formula & symmetry & method & result \\
\hline
Fe₂Co₂Pd₄AsP₃ & Fmm2 & MACE-MPA-0 (machine-learned potential) & unit cell volume 623.4 Å³; number of formula units Z 4 \\
Zr₂TiSiO₈ & Cmm2 & DFT (PBE) & unit cell volume 267.4 Å³; number of atoms in the cell 24 \\
MgCuAs & P3m1 & r2SCAN+D3(BJ) & unit cell volume (6 atoms) 107.7 Å³; volume per atom 17.95 Å³ \\
Cr2AgS4 & C2/m & PET-OMat-S (machine-learned potential) & unit cell volume (Z = 2) 258.5 Å³ \\
RbK2LuBr6 & R3 & MACE-MPA-0 (machine-learned potential) & unit cell volume (hexagonal axes, Z = 3) 1232 Å³; volume per atom 41.08 Å³ \\
Pb2SSe & I41/amd & DFT (PBEsol) & unit cell volume (16 atoms) 433.6 Å³ \\
α-NbO2 & I41/a & r2SCAN+rVV10 & unit cell volume 1122 Å³; number of atoms in the cell 96 \\
Ga2InBi3 & P-3m1 & DFT (PBEsol) & unit cell volume (6 atoms) 158.4 Å³ \\
ThB2 & P6/mmm & DFT (r2SCAN) & unit cell volume (3 atoms) 40.83 Å³ \\
ErNi3Al9 & R32 & DFT (r2SCAN) & unit cell volume (hexagonal axes) 1228 Å³; number of formula units Z 6; volume per atom 15.75 Å³ \\
NiCu₃ & P-6m2 & PET-OMat-S (machine-learned potential) & unit cell volume 45.93 Å³; number of formula units Z 1; volume per atom 11.48 Å³ \\
La₅ZnPb₃ & P6₃/mcm & SevenNet-0 (machine-learned potential) & unit cell volume 585.2 Å³; number of atoms in the cell 18 \\
CsReN₂F₂ & C2/c & DFT (PBEsol) & unit cell volume 449.8 Å³; number of atoms in the cell 24; volume per atom 18.74 Å³ \\
Pt₃Pb₂Se₂ & Cmcm & r2SCAN+rVV10 & unit cell volume (Z = 4) 630.6 Å³ \\
NaCaCoF₆ & P321 & r2SCAN+U & unit cell volume (Z = 3) 366.1 Å³; volume per atom 13.56 Å³ \\
Zr₂FeAu & Pmc2₁ & DFT (r2SCAN) & unit cell volume (8 atoms) 147.2 Å³ \\